Simulation summary

YMnFe4 (No. 216)
functional: DFT-r2SCAN
average net Bader charge per Y atom: 1.48 e
average net Bader charge per Mn atom: 0.26 e
average net Bader charge per Fe atom: -0.43 e

Ca4Au3Bi (No. 139)
functional: DFT-r2SCAN
average net Bader charge per Ca atom: 1.39 e
average net Bader charge per Au atom: -1.37 e
average net Bader charge per Bi atom: -1.46 e

C8H13I2NO (No. 4)
functional: r2SCAN+rVV10
average net Bader charge per C atom: 0.15 e
average net Bader charge per H atom: 0.12 e
average net Bader charge per O atom: -1.20 e
average net Bader charge per N atom: -1.07 e
average net Bader charge per I atom: -0.26 e

Ca2Mg6Zn (No. 12)
functional: DFT-r2SCAN
average net Bader charge per Ca atom: 1.28 e
average net Bader charge per Mg atom: 0.04 e
average net Bader charge per Zn atom: -2.82 e

KSn2(AsO4)3 (No. 167)
functional: DFT-r2SCAN
average net Bader charge per K atom: 0.90 e
average net Bader charge per Sn atom: 2.75 e
average net Bader charge per As atom: 2.92 e
average net Bader charge per O atom: -1.26 e

VMoCr14 (No. 65)
functional: DFT-r2SCAN
average net Bader charge per V atom: 0.54 e
average net Bader charge per Mo atom: -0.55 e
average net Bader charge per Cr atom: 0.00 e

LaCo2Zn9 (I41/amd)
functional: DFT-r2SCAN
average net Bader charge per La atom: 1.48 e
average net Bader charge per Co atom: -0.28 e
average net Bader charge per Zn atom: -0.10 e

ZrIrCu2 (No. 139)
functional: DFT-r2SCAN
average net Bader charge per Zr atom: 1.70 e
average net Bader charge per Ir atom: -1.31 e
average net Bader charge per Cu atom: -0.19 e